| compound | symmetry | theory | formation energy [eV/atom] |
|---|---|---|---|
| Au2SiSb | R-3m, No. 166 | r2SCAN meta-GGA | 0.1 |
| La2SbO5 | P2_1/c, No. 14 | r2SCAN+rVV10 | -3.0 |